Simulation summary

At the r²SCAN level, a (112̄0)-oriented surface of zirconium tin silicide Zr₅Sn₃Si (P6₃/mcm) shows a γ_surf of 1.63 J m-2.
At the HSE06 + spin-orbit coupling level, the In₀.₃₁₂₅Ga₀.₆₈₇₅As₀.₇₅Sb₀.₂₅–In₀.₂₅Al₀.₇₅As heterointerface on In₀.₂₅Al₀.₇₅As(001) shows an E_c(In₀.₂₅Al₀.₇₅As) - E_c(In₀.₃₁₂₅Ga₀.₆₈₇₅As₀.₇₅Sb₀.₂₅) of 0.600 eV, an E_v(In₀.₃₁₂₅Ga₀.₆₈₇₅As₀.₇₅Sb₀.₂₅) - E_v(In₀.₂₅Al₀.₇₅As) of 0.787 eV, a calculated band gap E_g of In₀.₃₁₂₅Ga₀.₆₈₇₅As₀.₇₅Sb₀.₂₅ of 0.542 eV and a calculated band gap E_g of In₀.₂₅Al₀.₇₅As of 1.93 eV.